Rb₂Cd₃ScF₁₂ in R3̄m was studied in r²SCAN, where its Cd local moment equals 0.08 μ_B.

Within r²SCAN, Rh₂MnSi in P4/mmm is found to have a Rh local moment of 0.51 μ_B and a Mn local moment of 3.89 μ_B.

Na₂LiPuI₆ in R3 was studied in r²SCAN+rVV10, where its Pu local moment equals 4.92 μ_B.

V₃Mn₃Si₂ in R32 was studied in r²SCAN, where its V local moment equals -0.76 μ_B, its Mn local moment equals 1.86 μ_B and its Si local moment equals -0.05 μ_B.

Within r²SCAN, La₆RhZn₂ in P6̄2m is found to have a Zn local moment of -0.03 μ_B.

Ti₉In₂Ga in P4/mmm was studied in r²SCAN, where its In local moment equals -0.06 μ_B and its Ga local moment equals -0.09 μ_B.

CaEu2UN4 in I4/mmm was studied in r²SCAN, where its Eu local moment equals 6.39 μ_B and its U local moment equals 0.76 μ_B.

Within r²SCAN, Rb₃Ag₂PdF₉ in P3̄m1 is found to have an Ag local moment of -0.21 μ_B and a Pd local moment of 0.47 μ_B.

CoPt4Zn in P4/mmm was studied in r²SCAN, where its Co local moment equals 2.26 μ_B.

TlEu2Br6 in P-31m was studied in r²SCAN+rVV10, where its Eu local moment equals 6.50 μ_B and its Br local moment equals -0.03 μ_B.

V4As2N in Pbam was studied in r²SCAN, where its N local moment equals -0.04 μ_B.

Within r²SCAN+rVV10, AuVTe₄ in P2₁/c is found to have an Au local moment of -0.07 μ_B and a V local moment of 2.16 μ_B.

Y₃CoNi₈ in R3̄m was studied in r²SCAN, where its Co local moment equals 1.39 μ_B.

Within r²SCAN+U, Fr₂TlVF₆ in R3̄m is found to have a V local moment of 1.55 μ_B.

TlNpGeSe₃ in P2₁/m was studied in r²SCAN+rVV10, where its Np local moment equals 3.70 μ_B.

Within r²SCAN+U, BaNi₂F₈ in C2 is found to have a Ni local moment of 0.97 μ_B.

Within r²SCAN, antiperovskite tetracobalt nitride is found to have a N local moment of 0.11 μ_B.

TlCaCeBr6 in P-31c was studied in r²SCAN+U, where its Ce local moment equals 1.01 μ_B.

Y₂Mo₂O₇ in I4₁/a was studied in r²SCAN+U, where its Mo local moment equals 1.15 μ_B.

LaScGe in P4/nmm was studied in r²SCAN, where its La local moment equals 0.35 μ_B, its Sc local moment equals 0.51 μ_B and its Ge local moment equals -0.05 μ_B.

Within r²SCAN, Mn2Rh3Sb in P-3m1 is found to have a Mn local moment of 4.00 μ_B.

Na₃Cr₃SnSe₈ in R3̄m was studied in r²SCAN, where its Cr local moment equals 2.95 μ_B and its Sn local moment equals 0.05 μ_B.

Within r²SCAN+rVV10, Rb₂ZnU₂S₆ in C2/m is found to have a U local moment of 1.91 μ_B.

BiWO₄ in Cmcm was studied in r²SCAN+U, where its W local moment equals 0.50 μ_B.

Within r²SCAN+U, MoP₂O₇ in P2₁ is found to have a Mo local moment of 1.14 μ_B.

Within r²SCAN, GdScSi in I4/mmm is found to have a Gd local moment of 7.32 μ_B, a Sc local moment of 0.19 μ_B and a Si local moment of -0.11 μ_B.

Within r²SCAN, Ni₅PtZn₂ in Cmmm is found to have a Pt local moment of 0.15 μ_B.

BaInCrF₆ in P3m1 was studied in r²SCAN+U, where its Cr local moment equals 2.40 μ_B.

Sr₂AgPtO₆ in P2₁/c was studied in r²SCAN, where its Ag local moment equals 0.51 μ_B and its Pt local moment equals 0.55 μ_B.

Within r²SCAN+U, TlCeMgBr6 in P-31c is found to have a Ce local moment of 1.01 μ_B.

Hf₃Mn₂Rh in P4/mmm was studied in r²SCAN, where its Mn local moment equals 0.67 μ_B.

Na₂MnScTe₄ in P2/m was studied in r²SCAN+rVV10, where its Mn local moment equals 4.19 μ_B and its Sc local moment equals 0.03 μ_B.